InGaBAlP4 [#6] by HSE06 → distance from phosphorus to the closest atom in its first coordination shell 2.008 Å, longest P bond length in the first coordination shell 2.522 Å